First-principles data

Crystal & Space group & System & Functional & Remark & Result & experiment \\
\hline
intermetallic Hf₃Zr₃Cu₂Au & I4mm & - & r²SCAN & - & shear modulus 54 GPa; Young's modulus 142 GPa & - \\
Al₄InPAs₄ & Imm2 & Si on the Al site (site 2 of 4), substituted fraction x = 1/20 & GGA-PBEsol & doubtful & substitution energy 1.53 eV & - \\
FeRa₂SbO₆ & Fm-3m & - & r2SCAN+U & - & electron density of states mass 1.0 m_e; effective density of conduction states at 300 K 2.7e+19 per cm³; distance to the next conduction band of its spin 0.19 eV; hole mass 1.9 m_e; hole density of states mass 4.0 m_e; effective density of valence states at 300 K 2e+20 per cm³ & - \\
intermetallic SrCa₃Ni₈ & R3m & - & r²SCAN & - & states at the Fermi level per eV per atom of its element (Sr 4d) 0.32; states at the Fermi level per eV per atom of its element (Ca 3d) 0.21; states at the Fermi level per eV per atom of its element (Ni 3d) 0.83 & - \\
cubic Mo(100) on a cubic Lu₂O₃(100) substrate & - & - & r2SCAN+rVV10 & - & shortest distance across 1.97 Å; interface dipole 2.34 eV & - \\
Ta3VCrN5 & R3m & - & r²SCAN & - & volume 10.1 Å³/atom & - \\
LiTlSnBr₆ (lithium thallium tin bromide) & P-31c & - & r2SCAN+rVV10 shifted to the HSE06 gap & - & calculated onset above band gap 0.16 eV; onset of direct absorption at 10 per μm 2.58 eV; direct absorption at 589 nm 0.00 per μm; efficiency of an ideal solar cell 0.5 μm thick by direct absorption 14.0 % & - \\
BaZnAl2 & R-3m & (11-20) surface, 8.6 Å film & GGA-PBEsol & - & surface energy 0.72 J/m2 & - \\
cotunnite lead chloride & - & - & HSE & - & calculated band gap 4.13 eV & band gap 4.86 eV (orthorhombic, 5 K, from n=1 and n=2 excitons, assumed hydrogenic, exciton series) \\
intermetallic Pd₂Co₃Pt₂Ni & I-4m2 & - & EAM (force field) & - & volume 12.9 Å³/atom & - \\
Zn₂Si₂AsP₃ & C2 & Al on the Si site, Δμ at the growth limit of lowest defect ΔHf & r2SCAN with HSE06 band edges & - & formation energy with Fermi level in mid gap 0.10 eV & - \\
SrPd2SnSb & P4/nmm & - & r²SCAN & - & volume 23.1 Å³/atom & - \\
VK₃O₃S & P2₁/m & O-site vacancy, crystallographic site 4f, (x, y, z) = (0.05, 0.52, 0.24) & DD-RSH-CAM & - & transition level above valence band (+1/0) 3.33 eV; transition level below conduction band (+1/0) 3.09 eV & - \\
Cu₄Sc₂SiGeC₂ & Amm2 & - & PET-OMat-S (machine-learned potential) & - & volume 13.5 Å³/atom & - \\
Cs₂TlMnCl₆ (cesium thallium manganese chloride) & Fm-3m & - & r2SCAN+U+rVV10 & - & states at Fermi level with spin-orbit coupling 0.16 per eV per atom & - \\
KNa₃TcO₅ (potassium sodium technetium oxide) & C2/m & - & HSE & - & calculated least direct gap 1.87 eV & - \\
SrNi₄Si₄ (strontium nickel silicide) & P4₂/nmc & - & r²SCAN & - & energy of formation -0.48 eV/atom & - \\
SrPaB₂O₆ & R-3 & - & r²SCAN & - & nearest neighbours (B–O) 1.38 Å; nearest neighbours (Pa–O) 2.29 Å; nearest neighbours (Sr–O) 2.55 Å & - \\
Tl₃PmDy₂S₆ (thallium promethium dysprosium sulfide) & C2/m & - & r2SCAN+rVV10 & - & mean Bader basin volume (Tl) 29.6 Å³; mean Bader basin volume (Pm) 18.3 Å³; mean Bader basin volume (Dy) 15.7 Å³; mean Bader basin volume (S) 29.2 Å³ & - \\
calcium fluoroberyllate (CaBeF₄) & I4₁/a & +1.8% shear deformation between [110] and [001] & PBE0 & - & calculated band gap 11.13 eV & - \\
V₂Ti₄Ge₃C₃ & C2/c & - & r²SCAN & - & electrons per atom (filled shells, Ti 3d) 2.9; band centre from the Fermi level (filled shells, Ti 3d) -2.82 eV; electrons per atom (filled shells, V 3d) 3.9; band centre from the Fermi level (filled shells, V 3d) -2.68 eV; electrons per atom (filled shells, Ge 4s) 1.5; band centre from the Fermi level (filled shells, Ge 4s) -8.98 eV & - \\
Zr₂BC & Cmcm & - & r²SCAN & - & calculated band gap 0.00 eV & - \\
scheelite-type strontium molybdate & I4₁/a & - & HSE06+D3 & - & calculated least direct gap 5.40 eV & - \\
lanthanum indate (LaInO₃) & R-3c & - & r2SCAN shifted to the HSE06 gap & - & onset of direct absorption at 1 per μm 4.89 eV; calculated onset above band gap 0.44 eV; onset of direct absorption at 10 per μm 5.43 eV; direct absorption at 589 nm 0.00 per μm; efficiency of an ideal solar cell 0.5 μm thick by direct absorption 0.0 % & - \\